Simulation summary

Np2O2IBr (P4mm) | r2SCAN+rVV10 | electron effective mass in the ab plane 1.3 m_e | effective electron mass in the c direction 3.7 m_e
CdZnTe2(112) (P-4m2) [zincblende (110)]/AgAlTe2(110) (I-42d), coincidence cell 2 | r2SCAN+rVV10 (remark: not checked against measurements) | VBM of CdZnTe2 relative to AgAlTe2 -0.01 eV | CBM of CdZnTe2 relative to AgAlTe2 -0.47 eV